Computed values

r²SCAN gives B2 N4 Nd1 Y1 [#5] a volume of the conventional unit cell of 561.6 Å³, a number of formula units Z of 6 and a volume per atom of 11.70 Å³. r²SCAN gives Mo3 N4 W1 [#187] a unit cell volume of 80.28 Å³ and a number of formula units Z of 1.